Computed values

| Formula | Space group | Theory | Result |
|---|---|---|---|
| RaNH | I4mm | r2SCAN shifted to the HSE06 gap | computed offset of the absorption onset above the band gap 0.59 eV; direct absorption onset at α = 10 μm⁻¹ 3.79 eV; optical absorption coefficient for vertical transitions at a wavelength of 589 nm 0.00 per μm; ideal solar cell efficiency η (thickness L = 0.5 μm, direct absorption) 9.5 % |
| Co(SO₄)₂ | P1 | r2SCAN+U shifted to the HSE06 gap | computed offset of the absorption onset above the band gap 0.00 eV; direct absorption onset at α = 10 μm⁻¹ 1.56 eV; optical absorption coefficient for vertical transitions at a wavelength of 589 nm 9.4 per μm; ideal solar cell efficiency η (thickness L = 0.5 μm, direct absorption) 32.7 % |
| TlAg2SnBr8 | P-1 | r2SCAN+rVV10 shifted to the HSE06 gap | computed offset of the absorption onset above the band gap 0.15 eV; direct absorption onset at α = 10 μm⁻¹ 0.68 eV; ideal solar cell efficiency η (thickness L = 0.5 μm, direct absorption) 13.2 % |
| C8H22I6N2 | P-1 | r2SCAN+rVV10 shifted to the HSE06 gap | computed offset of the absorption onset above the band gap 0.05 eV; direct absorption onset at α = 10 μm⁻¹ 2.34 eV; optical absorption coefficient for vertical transitions at a wavelength of 589 nm 0.00 per μm; ideal solar cell efficiency η (thickness L = 0.5 μm, direct absorption) 16.2 % |